intermetallic Sc2AgIn [P4/mmm, no. 123]
functional: r²SCAN
main component Vzz of the EFG tensor at Sc: 0.10 ×10²¹ V/m²
(Vxx − Vyy)/Vzz at the Sc site: 0.00
Sc quadrupolar coupling constant CQ (absolute value): 0.512 MHz
max. NQR freq. (Sc): 0.110 MHz
main component Vzz of the EFG tensor at Ag: 3.79 ×10²¹ V/m²
(Vxx − Vyy)/Vzz at the Ag site: 0.00

lithium barium chromium fluoride LiBaCrF6 [P2_1/c, no. 14]
functional: r2SCAN+U
main component Vzz of the EFG tensor at Li: 0.095 ×10²¹ V/m²
(Vxx − Vyy)/Vzz at the Li site: 0.31
Li quadrupolar coupling constant CQ (absolute value): 0.092 MHz
max. NQR freq. (Li): 0.047 MHz
main component Vzz of the EFG tensor at Ba: 8.87 ×10²¹ V/m²
(Vxx − Vyy)/Vzz at the Ba site: 0.83

thallium barium niobium chloride Tl2BaNbCl8 [P2/m, no. 10]
functional: r2SCAN+rVV10
main component Vzz of the EFG tensor at Tl: 13.1 ×10²¹ V/m²
(Vxx − Vyy)/Vzz at the Tl site: 0.37
main component Vzz of the EFG tensor at Ba: 8.87 ×10²¹ V/m²
(Vxx − Vyy)/Vzz at the Ba site: 0.41
Ba quadrupolar coupling constant CQ (absolute value): 50.6 MHz
max. NQR freq. (Ba): 26.0 MHz

lead magnesium tin sulfide Pb2MgSnS5 [Cmc2_1, no. 36]
functional: r2SCAN+rVV10
main component Vzz of the EFG tensor at Mg: -0.37 ×10²¹ V/m²
(Vxx − Vyy)/Vzz at the Mg site: 0.91
Mg quadrupolar coupling constant CQ (absolute value): 1.77 MHz
max. NQR freq. (Mg): 0.475 MHz
main component Vzz of the EFG tensor at Sn: -10.1 ×10²¹ V/m²
(Vxx − Vyy)/Vzz at the Sn site: 0.25

cesium niobium selenide Cs3NbSe4 [Pnma, no. 62]
functional: r2SCAN+rVV10
main component Vzz of the EFG tensor at Nb: -1.20 ×10²¹ V/m²
(Vxx − Vyy)/Vzz at the Nb site: 0.72
Nb quadrupolar coupling constant CQ (absolute value): 9.26 MHz
max. NQR freq. (Nb): 1.48 MHz

intermetallic Pd8Zn [I4/mmm, no. 139]
functional: r²SCAN
main component Vzz of the EFG tensor at Zn: -0.19 ×10²¹ V/m²
(Vxx − Vyy)/Vzz at the Zn site: 0.00
Zn quadrupolar coupling constant CQ (absolute value): 0.570 MHz
max. NQR freq. (Zn): 0.171 MHz

nickel rhodium oxide NiRhO4 [Cmmm, no. 65]
functional: r2SCAN+U
main component Vzz of the EFG tensor at Ni: 0.52 ×10²¹ V/m²
(Vxx − Vyy)/Vzz at the Ni site: 0.04
Ni quadrupolar coupling constant CQ (absolute value): 2.05 MHz
max. NQR freq. (Ni): 1.03 MHz
main component Vzz of the EFG tensor at Rh: -6.42 ×10²¹ V/m²
(Vxx − Vyy)/Vzz at the Rh site: 0.45

barium palladium silicide Ba4PdSi3 [Pmm2, no. 25]
functional: r²SCAN
main component Vzz of the EFG tensor at Pd: -10.8 ×10²¹ V/m²
(Vxx − Vyy)/Vzz at the Pd site: 0.49
Pd quadrupolar coupling constant CQ (absolute value): 173 MHz
max. NQR freq. (Pd): 49.8 MHz

BaLa3 [R-3m]
functional: r²SCAN
main component Vzz of the EFG tensor at Ba: -13.6 ×10²¹ V/m²
Ba quadrupolar coupling constant CQ (absolute value): 77.8 MHz
max. NQR freq. (Ba): 38.9 MHz

intermetallic Cr2NiRu [I4/mmm, no. 139]
functional: r²SCAN
main component Vzz of the EFG tensor at Cr: -0.26 ×10²¹ V/m²
(Vxx − Vyy)/Vzz at the Cr site: 0.00
Cr quadrupolar coupling constant CQ (absolute value): 0.941 MHz
max. NQR freq. (Cr): 0.471 MHz
main component Vzz of the EFG tensor at Ni: 1.78 ×10²¹ V/m²
(Vxx − Vyy)/Vzz at the Ni site: 0.00

CaZr(AsO4)2 [C2/m, no. 12]
functional: r²SCAN
main component Vzz of the EFG tensor at Ca: -3.99 ×10²¹ V/m²
(Vxx − Vyy)/Vzz at the Ca site: 0.82
Ca quadrupolar coupling constant CQ (absolute value): 3.93 MHz
max. NQR freq. (Ca): 0.782 MHz
main component Vzz of the EFG tensor at Zr: -8.62 ×10²¹ V/m²
(Vxx − Vyy)/Vzz at the Zr site: 0.35

LiTl(CO3)2 [R-3]
functional: r²SCAN
main component Vzz of the EFG tensor at C: 2.91 ×10²¹ V/m²
(Vxx − Vyy)/Vzz at the C site: 0.00
main component Vzz of the EFG tensor at O: 11.8 ×10²¹ V/m²
(Vxx − Vyy)/Vzz at the O site: 0.90
O quadrupolar coupling constant CQ (absolute value): 7.30 MHz
max. NQR freq. (O): 1.96 MHz

ordered Au2Ga0.5Al0.5 [P4/mmm, no. 123]
functional: r²SCAN
main component Vzz of the EFG tensor at Ga: -1.29 ×10²¹ V/m²
(Vxx − Vyy)/Vzz at the Ga site: 0.00
Ga quadrupolar coupling constant CQ (absolute value): 5.35 MHz
max. NQR freq. (Ga): 2.67 MHz
main component Vzz of the EFG tensor at Al: -0.51 ×10²¹ V/m²
(Vxx − Vyy)/Vzz at the Al site: 0.00

intermetallic K3GaBi2 [Ibam, no. 72]
functional: r2SCAN+rVV10
main component Vzz of the EFG tensor at Ga: 0.72 ×10²¹ V/m²
(Vxx − Vyy)/Vzz at the Ga site: 0.49
Ga quadrupolar coupling constant CQ (absolute value): 2.96 MHz
max. NQR freq. (Ga): 1.54 MHz
main component Vzz of the EFG tensor at Bi: -55.2 ×10²¹ V/m²
(Vxx − Vyy)/Vzz at the Bi site: 0.42

intermetallic SrCuAg [P-6m2, no. 187]
functional: r²SCAN
main component Vzz of the EFG tensor at Sr: -1.89 ×10²¹ V/m²
(Vxx − Vyy)/Vzz at the Sr site: 0.00
Sr quadrupolar coupling constant CQ (absolute value): 13.9 MHz
max. NQR freq. (Sr): 2.32 MHz
main component Vzz of the EFG tensor at Cu: 4.19 ×10²¹ V/m²
(Vxx − Vyy)/Vzz at the Cu site: 0.00

C12H16AuNS [P-1]
functional: r2SCAN+rVV10
main component Vzz of the EFG tensor at N: 0.81 ×10²¹ V/m²
N quadrupolar coupling constant CQ (absolute value): 0.399 MHz
main component Vzz of the EFG tensor at S: 17.9 ×10²¹ V/m²
(Vxx − Vyy)/Vzz at the S site: 0.58